First-principles data

r2SCAN+rVV10 shifted to the HSE06 gap run on KPdPS4 (I4/mcm) finished: long-wavelength limit of the optical refractive index n_∞ = 2.16, high-frequency dielectric constant = 4.65, n(589 nm) = 2.28, birefringence in the long-wavelength limit = 0.476, birefringence at a wavelength of 589 nm = 0.619, lowest photon energy with direct absorption coefficient α_dir ≥ 1 μm⁻¹ = 3.19 eV
r2SCAN shifted to the HSE06 gap run on CaAg2TiF8 (P2/m) finished: long-wavelength limit of the optical refractive index n_∞ = 1.62, high-frequency dielectric constant = 2.64, n(589 nm) = 1.66, birefringence in the long-wavelength limit = 0.076, birefringence at a wavelength of 589 nm = 0.095, Abbe number V_d = 20